Simulation summary

formula	functional	surface energy σ [J m⁻²]
chalcopyrite BeGeP2 (116) surface	r2SCAN+rVV10	1.38